First-principles data

Crystal, Symmetry, Functional, ΔHf [eV atom⁻¹]
GdCd4O(BO3)3, No. 8, optB86b-vdW, -2.14
KTlOsCl6, No. 5, r2SCAN+rVV10, -1.16